Simulation summary

dysprosium tantalum oxide DyTaO4 (C2/c) | DFT (r2SCAN) | C11: 296 GPa | C12: 87.8 GPa | C13: 155 GPa | C22: 252 GPa | C23: 102 GPa | C33: 303 GPa
Cs2K2B10O17 (C2/c) | DFT (r2SCAN) | C11: 48.3 GPa | C12: 3.5 GPa | C13: 30.0 GPa | C22: 110 GPa | C23: 21.7 GPa | C33: 101 GPa
C2H4AgN5O5 (Cc) | r2SCAN+rVV10 | C11: 84.6 GPa | C12: 33.0 GPa | C13: 8.9 GPa | C22: 31.1 GPa | C23: 18.1 GPa | C33: 34.1 GPa
cesium vanadium fluoride CsVF4 (P2/c) | r2SCAN+U | C11: 94.3 GPa | C12: 23.2 GPa | C13: -3.7 GPa | C22: 72.2 GPa | C23: 26.0 GPa | C33: 98.3 GPa
Tl4UO2(CO3)3 (C2/c) | DFT (r2SCAN) | C44: 9.2 GPa | C55: 9.3 GPa | C66: 7.6 GPa | C15: -1.4 GPa | C25: -5.0 GPa | C35: -2.6 GPa
Sc-Au-Bi compound Sc2Au2Bi (P4/mbm) | DFT (r2SCAN) | C11: 109 GPa | C12: 96.9 GPa | C13: 81.8 GPa | C33: 111 GPa | C44: 34.9 GPa | C66: 29.9 GPa
barium chromium oxide Ba3Cr2O8 (Cc) | r2SCAN+U | C11: 117 GPa | C12: 52.0 GPa | C13: 55.5 GPa | C22: 115 GPa | C23: 56.1 GPa | C33: 157 GPa
iron chloride FeCl2 (C2/m) | r2SCAN+U+rVV10 | C11: 75.2 GPa | C12: 21.6 GPa | C13: 10.4 GPa | C22: 83.7 GPa | C23: 9.9 GPa | C33: 28.2 GPa
Ca-Au-Ga compound Ca8AuGa2 (C2/m) | DFT (r2SCAN) | C46: 3.2 GPa
C2H3K2O5P (P2_1/c) | r2SCAN+rVV10 | C46: 5.4 GPa
niobium iron boride NbFe2B (Cmcm) | DFT (r2SCAN) | C11: 328 GPa | C12: 166 GPa | C13: 146 GPa | C22: 428 GPa | C23: 94.6 GPa | C33: 352 GPa
Fe2TiV3(PO4)6 (P1) | r2SCAN+U | C44: 61.3 GPa | C55: 54.8 GPa | C66: 50.5 GPa | C14: 4.1 GPa | C15: -11.1 GPa | C16: 11.7 GPa
Zr-Ir-Pt-Al compound Zr3Ir2PtAl3 (P-62m) | DFT (r2SCAN) | C11: 264 GPa | C12: 107 GPa | C13: 157 GPa | C33: 199 GPa | C44: 95.3 GPa
lanthanum nickel gallium phosphide La2Ni4GaP3 (P-4m2) | DFT (r2SCAN) | C11: 223 GPa | C12: 75.0 GPa | C13: 105 GPa | C33: 203 GPa | C44: 95.6 GPa | C66: 57.6 GPa
La-Pd-Au compound La5Pd2Au5 (C2/m) | DFT (r2SCAN) | C44: 23.0 GPa | C55: 18.9 GPa | C66: 20.2 GPa | C15: 10.4 GPa | C25: 2.3 GPa | C35: -2.8 GPa
CaZr4(PO4)6 (R-3) | DFT (r2SCAN) | C11: 151 GPa | C12: 52.6 GPa | C13: 76.1 GPa | C33: 127 GPa | C44: 56.6 GPa | C14: -9.5 GPa
Y-Pt-Cu-Al compound Y2PtCuAl4 (Amm2) | DFT (r2SCAN) | C11: 163 GPa | C12: 95.8 GPa | C13: 37.7 GPa | C22: 197 GPa | C23: 69.0 GPa | C33: 155 GPa
Sr-Ca-Pt-Ag compound Sr2Ca6PtAg (Fm-3m) | DFT (r2SCAN) | C11: 39.0 GPa | C12: 16.0 GPa | C44: 9.8 GPa
Sb3Te2 (R-3m) | r2SCAN+rVV10 (remark: elastically unstable) | C11: 62.7 GPa | C12: 40.0 GPa | C13: 33.4 GPa | C33: 49.3 GPa | C44: -3.4 GPa | C14: -0.7 GPa
Sr-Pt-Au-Ga compound Sr2Pt3AuGa4 (P-4m2) | DFT (r2SCAN) | C11: 137 GPa | C12: 64.1 GPa | C13: 93.2 GPa | C33: 129 GPa | C44: 29.9 GPa | C66: 9.3 GPa
C8H10ClNO3 (P-1) | r2SCAN+rVV10 | C24: -17.9 GPa | C25: -2.9 GPa | C26: 10.6 GPa | C34: -21.6 GPa | C35: -0.4 GPa | C36: 6.0 GPa
Ti-Rh-Sn compound TiRhSn (Cm) | DFT (r2SCAN) | C11: 247 GPa | C12: 103 GPa | C13: 105 GPa | C22: 254 GPa | C23: 83.0 GPa | C33: 199 GPa
cesium iron chromium sulfide Cs2FeCrS4 (Fddd) | r2SCAN+rVV10 | C44: 3.6 GPa | C55: 2.7 GPa | C66: 19.3 GPa
Y-Au-Ga compound Y2AuGa2 (C2/m) | DFT (r2SCAN) | C11: 157 GPa | C12: 55.6 GPa | C13: 51.3 GPa | C22: 163 GPa | C23: 58.3 GPa | C33: 136 GPa
Fe9Ge (C2/m) | DFT (r2SCAN) | C46: -25.5 GPa
La5Mg4Sn (P4/mmm) | DFT (r2SCAN) (remark: elastically unstable) | C11: 22.9 GPa | C12: 43.2 GPa | C13: 35.0 GPa | C33: 41.8 GPa | C44: 29.9 GPa | C66: 28.9 GPa
calcium niobium tungsten oxide Ca2NbWO6 (P2_1/c) | r2SCAN+U | C46: 7.7 GPa
Sr2Pd3Cu (R-3m) | DFT (r2SCAN) | C11: 135 GPa | C12: 61.3 GPa | C13: 54.6 GPa | C33: 143 GPa | C44: 26.3 GPa | C14: 4.4 GPa
zirconium niobium telluride Zr2NbTe6 (C2/m) | r2SCAN+rVV10 | C11: 36.1 GPa | C12: 13.1 GPa | C13: 26.6 GPa | C22: 78.8 GPa | C23: 13.0 GPa | C33: 44.5 GPa
Ba4SrAu4 (C2/m) | DFT (r2SCAN) | C44: 9.4 GPa | C55: 11.7 GPa | C66: 14.5 GPa | C15: 0.1 GPa | C25: -3.1 GPa | C35: 6.4 GPa
strontium nickel zinc phosphide Sr3Ni2Zn2P4 (P-3m1) | DFT (r2SCAN) | C11: 156 GPa | C12: 51.4 GPa | C13: 40.0 GPa | C33: 130 GPa | C44: 40.3 GPa | C14: -4.8 GPa
C2H6CoO6 (P2_1/c) | r2SCAN+U+rVV10 | C46: -2.4 GPa